First-principles data

GaLaN2 (space group I-42d) by r²SCANh -> volume per atom 14.4 Å3/atom
LiMg2ScSn2 (space group P-4m2) by r2SCAN meta-GGA -> static dielectric constant κ 19.2
AgP6I (space group P-1) by r2SCAN meta-GGA -> volumetric mass density 3.28 g/cm3, E_coh per atom 3.12 eV per atom
polar orthorhombic hafnium dioxide (space group Pca21), gap: HSE06, wavelength: 589, thickness: 500 by r2SCAN meta-GGA -> computed Kane parameter Ep for the transition across the lowest direct bandgap 0.01 eV